Computed values

Task: estimate the r2SCAN result for HfZrCSe (P-6m2).
Answer: average Bader charge of Hf 1.83 e, average Bader charge of Zr 1.74 e, average Bader charge of C -2.26 e and average Bader charge of Se -1.31 e

Q: What does HSE06 give for the (101) face of CaCl2 (calcium chloride) (P4_2/mnm) (10.4 Å thick)?
A: The ⟨dNN⟩ is 2.701 angstrom, the film thickness (nucleus to nucleus) is 8.961 angstrom and the shortest interatomic distance is 2.653 angstrom.

Task: estimate the r2SCAN result for Mg2NiIr3Si4 (magnesium nickel iridium silicide) (P-4m2).
Answer: interband ε2 at 0.5 eV 67, interband ε2 at 0.75 eV 60, interband ε2 at 1 eV 45, interband ε2 at 1.25 eV 32, interband ε2 at 1.5 eV 27 and interband ε2 at 2 eV 21

Q: What does r2SCAN give for the La-Co-In compound La4CoIn12 (Im-3m)?
A: The shear modulus of elasticity is 38.3 GPa, the Young's modulus is 94.4 GPa, the Poisson's ratio ν is 0.23, the theoretical density is 7.62 g/cm3, the bulk modulus −V(∂P/∂V) is 59.0 GPa and the universal anisotropy factor AU is 0.00.

Q: What does PBEsol give for the Nb-Fe-Co compound NbFe4Co (F-43m)?
A: The minimum optical phonon frequency ω_min at the Γ point (imaginary modes negative) is 129.6 cm^-1.

Q: What does dielectric-dependent PBE0 give for amorphous HfSiO4 on monolayer MoS2 (remark: a learned potential made the glass; this method failed its lab check)?
A: The calculated band gap of the dielectric is 7.560 eV.

Q: What does r2SCAN give for the Y-Zr-Ni-Ga compound YZrNi4Ga2 (P-6m2)?
A: The Drude plasma frequency is 4.28 eV, the rms electron group velocity at EF is 4.01 ×10⁵ m/s, the ρ0 × λ is 11.7 ×10⁻¹⁶ Ω m², the lowest Drude plasma frequency is 2.92 eV, the maximum plasma energy ħω_p is 4.82 eV and the figure of merit ρλ along the optimal transport axis is 9.78 ×10⁻¹⁶ Ω m².

Task: estimate the HSE06+SOC result for CB electrons in Ag3PS4 (P-43n).
Answer: maximum PF/τ at 300 K 2.0 ×10¹⁰ W/(m K² s), maximum PF/τ at 600 K 5.4 ×10¹⁰ W/(m K² s) and maximum PF/τ at 900 K 13 ×10¹⁰ W/(m K² s)

Q: What does SCAN+rVV10 give for BaZnOTe (P6_3mc)?
A: The volume is 25 Å^3/atom.

Task: estimate the r2SCAN result for the Ca-Pd-Ag compound Ca3PdAg2 (P4/mmm).
Answer: spectral width of the hyperbolic regime 0.00 eV and avg. Im ε_inter for λ from 800 to 2500 nm 21

Q: What does r²SCAN+rVV10 give for mixed-valence perovskite CsAuCl3 (300 K)?
A: The phonon frequency below which 50% of the heat is carried for a grain size of 100 nm is 33 cm^-1 and the phonon frequency below which 90% of the heat is carried for a grain size of 100 nm is 98 cm^-1.

Q: What does r²SCAN+rVV10 give for kagome CoSn(0001) on zircon-type NbBO4(110) (remark: this method failed a lab check: work of separation)?
A: The work of interfacial separation is 1.75 J m⁻².

Task: estimate the r2SCAN result for WNi4P16 (tungsten nickel phosphide) (C2/c).
Answer: elastic tensor component C44 82.9 GPa, elastic tensor component C55 98.7 GPa, elastic tensor component C66 86.3 GPa, elastic tensor component C15 13.5 GPa, elastic tensor component C25 -7.4 GPa and elastic tensor component C35 -1.9 GPa

Q: What does r2SCAN give for the Ru-V-Ga compound Ru2VGa (Fm-3m)?
A: The gallium 4p occupation number per atom is 2.3 and the EF-referenced center of mass of the occupied Ga 4p partial DOS is -4.09 eV.

Task: estimate the r²SCAN+rVV10 result for monoclinic SiAs (C2/m).
Answer: elastic tensor component C46 18.2 GPa

Q: What does r2SCAN give for CaAu2S2 (calcium gold sulfide) (I4_1/amd)?
A: The gold 5d occupation number per atom is 9.6, the occupied Au 5d band center relative to the valence band maximum is -3.37 eV, the sulfur 3p occupation number per atom is 5.0 and the occupied S 3p band center relative to the valence band maximum is -3.36 eV.

Task: estimate the r²SCAN+rVV10 result for Rb2Y2Te3S (P3m1).
Answer: hull distance 33 meV/atom, cohesive energy 4.37 eV atom⁻¹, theoretical density 4.65 g/cm3 and formation energy with SOC -1.752 eV atom⁻¹

Q: What does PBEsol give for the Ti-Cu-Al compound TiCu2Al (P4/mmm)?
A: The minimum optical phonon frequency ω_min at the Γ point (imaginary modes negative) is 117.1 cm^-1.

Q: What does MN15 give for KrF3 (P2_1/c)?
A: The calculated lowest direct band-gap energy E_dir is 6.719 eV.

Q: What does r2SCAN give for Y2IrGe2 (yttrium iridium germanide) (C2/m)?
A: The Bader volume averaged over Y sites is 15.8 Å³, the Bader volume averaged over Ir sites is 25.7 Å³ and the Bader volume averaged over Ge sites is 23.1 Å³.

Task: estimate the r²SCAN+rVV10 result for ScThI6 (P-31m).
Answer: me* 1.80 m_e

Task: estimate the r2SCAN result for YNi4Cu (P-6m2).
Answer: Drude plasma frequency 3.73 eV, rms electron group velocity at EF 2.95 ×10⁵ m/s, ρ0 × λ 12.5 ×10⁻¹⁶ Ω m², lowest Drude plasma frequency 3.57 eV, maximum plasma energy ħω_p 4.02 eV and figure of merit ρλ along the optimal transport axis 10.3 ×10⁻¹⁶ Ω m²

Task: estimate the r2SCAN result for Au7Zn2Al (C2/c).
Answer: Drude plasma frequency 5.98 eV, rms electron group velocity at EF 9.19 ×10⁵ m/s, ρ0 × λ 13.5 ×10⁻¹⁶ Ω m², lowest Drude plasma frequency 5.72 eV, maximum plasma energy ħω_p 6.47 eV and figure of merit ρλ along the optimal transport axis 12.0 ×10⁻¹⁶ Ω m²

Q: What does LDA give for the Au-Cu-Sn compound AuCu2Sn3 (P6_3/mmc) (remark: doubtful: it includes the strain energy of another functional's geometry)?
A: The formation energy per atom is 0.0 eV atom⁻¹.